Simulation summary

Calculations on Cl_O in Ni₂Sc₂O₇ [#227] (at (0.34, 0.12, 0.12), Wyckoff 48f, μi from equilibrium with the crystal's decomposition phases) with r2SCAN with HSE06 band edges (remark: further charges may be stable) yield an energy of formation for net charge +1 with the electron chemical potential at the VBM of 1.94 eV and an energy of formation for net charge 0 with the electron chemical potential at the VBM of 3.91 eV.
With r2SCAN+rVV10, we obtain for Ba₂CdSbP [#36] a formation energy per atom of -1.06 eV per atom.
With HSE06 + spin-orbit coupling, we obtain for holes in Ba6Y2W3O18 [R-3m] a Seebeck coefficient at 600 K and a carrier concentration of 1e+18 cm⁻³ of 830 uV/K, a Seebeck coefficient at 600 K and a carrier concentration of 1e+19 cm⁻³ of 631 uV/K, a Seebeck coefficient at 600 K and a carrier concentration of 1e+20 cm⁻³ of 433 uV/K and a Seebeck coefficient at 600 K and a carrier concentration of 1e+21 cm⁻³ of 238 uV/K.
Calculations on TiAuGa [#216] (biaxially strained by -1.2% in the (001) plane) with MACE-MPA-0 (machine-learned potential) yield a volume per atom of 18.9 A^3/atom.
With HSE06 + spin-orbit coupling, we obtain for conduction-band electrons in stephanite (Ag₅SbS₄) a peak thermoelectric power factor per relaxation time at room temperature for a thermopower magnitude of 100 μV/K or more of 2.4 ×10¹⁰ W/(m K² s), a peak thermoelectric power factor per relaxation time at 600 K for a thermopower magnitude of 100 μV/K or more of 11 ×10¹⁰ W/(m K² s) and a peak thermoelectric power factor per relaxation time at 900 K for a thermopower magnitude of 100 μV/K or more of 23 ×10¹⁰ W/(m K² s).
With r2SCAN + spin-orbit coupling, we obtain for Cu₃AsSe₂S₂ [#5] (remark: The undoped crystal's own electrons and holes change the coefficient by 10 μV/K or more up to 10²¹ per cm³ at 300 K, up to 10²¹ at 600 K and up to 10²¹ at 900 K, and the second set's often at heavier doping and lower temperature too. Those values hang on the overlap, and on giving electrons and holes the same relaxation time. r2SCAN can close a real gap. HSE06 gives these bands a gap of 0.21 eV) an undoped electrical conductivity over relaxation time along the third principal axis at room temperature of 24 ×10¹⁸ per Ω m s, an undoped electrical conductivity over relaxation time along the third principal axis at 600 K of 27 ×10¹⁸ per Ω m s and an undoped electrical conductivity over relaxation time along the third principal axis at 900 K of 31 ×10¹⁸ per Ω m s.
With r2SCAN+rVV10, we obtain for amorphous Ti88Hf12 oxide (remark: a learned potential made the glass) a density d of 4.61 g/cc.
Calculations on Hᵢ in α-germanium monosulfide (under the most favorable growth conditions for the defect) with r2SCAN+rVV10 with HSE06 band edges (remark: further charges may be stable) yield a defect formation energy E^f for a mid-gap Fermi level of 1.41 eV.